Simulation summary

PBEsol, with the gap widened to HSE06's run on orthorhombic InS (Pnnm) finished: ion-clamped dielectric constant (Eg increased to the HSE06 value) = 8.5, ε_static (Eg widened to the HSE06 value) = 16.0